orthorhombic GaInAg4 in Cmcm, orthorhombic; r2SCAN; interband ε2 (0.5 eV): 74; interband ε2 (0.75 eV): 58; interband ε2 (1 eV): 47; interband ε2 (1.25 eV): 41; interband ε2 (1.5 eV): 39; interband ε2 (2 eV): 24
BeCd2Se3 in P3m1; PBEsol (remark: doubtful); mean electronic relative permittivity: 7.348; mean lattice thermal conductivity at 300 K: 2.776 W/(m K); lattice thermal conductivity across the c axis at 300 K: 2.928 W/(m K); mean lattice thermal conductivity at 300 K with a single isotope of each element: 2.820 W/(m K); long-wavelength refractive index (mean over directions): 2.711
SrMn2S4 in Fdd2; r2SCAN; quadrupole coupling size (Mn): 15.1 MHz; highest NQR line (Mn): 4.06 MHz
orthorhombic La2NBr2F in Ibam, orthorhombic, Zr-on-La substitution; r²SCAN with HSE06 band edges (remark: further charges may be stable); transition level above valence band (+1/0): 3.01 eV; transition level below conduction band (+1/0): 0.76 eV
orthorhombic W2AlLiN4 in Pnnm, orthorhombic; HSE06; theoretical band gap: 1.32 eV
K3SnAs3 in Cm; r²SCAN+rVV10; states at Fermi level with spin-orbit coupling: 0.12 per eV per atom
trigonal PtFeSbO6 in P-31c, trigonal, (10-10) face, outermost layer half a plane of Fe2O4, subsurface PtSbO4, from the bulk band edges; r²SCAN+U; surface ionization energy: 6.50 eV
orthorhombic In2Ba3TeO9 in Immm, orthorhombic; r2SCAN; electron density of states mass: 0.24 m_e; effective density of conduction states at 300 K: 2.9e+18 per cm³; distance to the next conduction band: 2.87 eV; hole mass: 1.3 m_e; hole density of states mass: 3.7 m_e; effective density of valence states at 300 K: 1.8e+20 per cm³